Simulation summary

Calculations on CH6F6N3Sb (R-3m, no. 166) with r2SCAN+D3(BJ) yield a CBM effective mass of 0.95 m0.
With LDA, we obtain for Cd2Zn2S3Se (Amm2, no. 38) a CBM effective mass of 0.10 m0.
With r2SCAN, we obtain for In2Ga2AlAs5 (R3m, no. 160) a CBM effective mass of 0.04 m0.
With HSE06, we obtain for C5H12Cl2N2Pd (P2_12_12_1, no. 19) (pressurized to 1.5 GPa) a CBM effective mass of 4.36 m0.
With LDA, we obtain for Li7NbO6 (R3, no. 146) a CBM effective mass of 2.41 m0.
Calculations on Zn4SSeTe2 (I-42m, no. 121) with LDA yield a CBM effective mass of 0.10 m0.
With r2SCAN+rVV10, we obtain for C8H5F (P2_1/c, no. 14) a CBM effective mass of 3.90 m0.
Calculations on cadmium diarsenide (P2_1/c, no. 14) with r2SCAN+rVV10 yield a CBM effective mass of 0.14 m0. Measurements on CdAs2 (I4122) find an electron mass of 0.2 m_e.